Simulation summary

## a-Lu0.9Si0.1O1.55/4H-SiC heterojunction
r²SCAN with hybrid band edges results
remark: a learned potential made the glass; this method failed a lab check: barrier for electrons
electron barrier: 0.526 eV

## intermetallic Sr3Pd8Zn (#160)
r2SCAN meta-GGA results
unscreened plasma energy of free electrons: 3.14 eV
least unscreened plasma energy over polarisations: 2.88 eV
lowest plasmon: 9.07 eV
plasmonic quality −ε1/ε2 at 633 nm: 0.37
sunlight absorbed by an opaque piece: 42 %
daylight through a 10 nm film: 30 %

## Cr3FO12Sr5 (#4)
r²SCAN+U results
formation energy: -2.80 eV per atom

## La4InGe2 (lanthanum indium germanide) (#122)
r2SCAN meta-GGA results
bulk modulus: 47 GPa

## intermetallic Sr2NiPt3Al4 (#115)
r2SCAN meta-GGA results
states at Fermi level with spin-orbit coupling: 0.48 per eV per atom

## cubic CdS(110)/cubic Y2Ti2O7(110) junction
r²SCAN+rVV10 results
work of separation: 0.505 J/m²
shortest distance across: 2.22 Å
interface dipole: 1.06 eV

## BrFIU (#160)
r²SCAN+rVV10 results
hole mass (in the ab plane): 26 m_e

## FLa2N (#166)
r2SCAN meta-GGA results
bulk modulus: 91 GPa

## rhombohedral MgAl2Se4(0001)/rhombohedral LaAlO3(0001) junction
r²SCAN+rVV10 results
work of separation: 0.28 J/m²
shortest distance across: 3.17 Å
interface dipole: 0.00 eV

## SiGe(110)/LaIr5 interface
r²SCAN with HSE06 band edges results
remark: this method failed its lab check
electron barrier: 0.76 eV
hole barrier: 0.27 eV

## Ga2O8Si2Sr feldspar
r²SCAN shifted to the HSE06 gap results
refractive index at 589 nm (at 36° from a): 1.61
refractive index at 589 nm (along b): 1.62
refractive index at 589 nm (at 26° from c): 1.63

## YMo4N5 (P2/c)
r2SCAN meta-GGA results
volume: 12.1 Å³ per atom

## amorphous Nb78Si15Ti7 oxide
r²SCAN+rVV10 results
remark: a learned potential made the glass; the cells have voids; this method failed its lab check; its conductivities tend to be low
Allen-Feldman thermal conductivity at 300 K: 0.708 W/(m K)
thermal diffusivity at 300 K: 0.370 mm²/s

## Ba3V2O8 (R-3m), holes
r²SCAN + SOC results
highest power factor over relaxation time (300 K): 13 ×10¹⁰ W/(m K² s)
highest power factor over relaxation time (600 K): 19 ×10¹⁰ W/(m K² s)
highest power factor over relaxation time (900 K): 19 ×10¹⁰ W/(m K² s)

## Y3WO7 (yttrium tungsten oxide) (#20)
r²SCAN+U results
elastic constant (C11): 219 GPa
elastic constant (C12): 85.8 GPa
elastic constant (C13): 116 GPa
elastic constant (C22): 312 GPa
elastic constant (C23): 122 GPa
elastic constant (C33): 318 GPa

## CrLuOS2 (#12)
HSE06 hybrid DFT results
calculated band gap: 1.42 eV